DFT results

cubic LaPtSb (F-43m)
functional: r²SCAN
magnetic moment per atom: 0.0 μB per atom

orthorhombic CeRhAs (Pnma)
functional: AM05
magnetic moment per atom: 0.0 μB per atom

tetragonal YHf2Co2 (I4/mmm)
functional: r²SCAN
magnetic moment per atom: 0.0 μB per atom

CrB-type VB (Cmcm)
functional: GGA-PBEsol
magnetic moment per atom: 0.0 μB per atom

Nb6Co7 (R-3m), on the lattice of Nb6Pd7
functional: MS1
magnetic moment per atom: 0.9 μB per atom

CuCrHfS4 (Cm)
functional: r²SCAN
magnetic moment per atom: 0.0 μB per atom

hexagonal Na6FeS4 (P6_3mc)
functional: r²SCAN
magnetic moment per atom: 0.0 μB per atom

hexagonal EuBr2F (P6_3/mmc)
functional: r2SCAN+rVV10
magnetic moment per atom: 1.5 μB per atom

trigonal BiInTeO6 (P312)
functional: r²SCAN
magnetic moment per atom: 0.0 μB per atom

orthorhombic MgRhTl (Pmma)
functional: r²SCAN
magnetic moment per atom: 0.0 μB per atom

orthorhombic ZrFeAl (Amm2)
functional: r²SCAN
magnetic moment per atom: 0.2 μB per atom

orthorhombic AgBi2IrO8 (Cmmm)
functional: r²SCAN
magnetic moment per atom: 0.0 μB per atom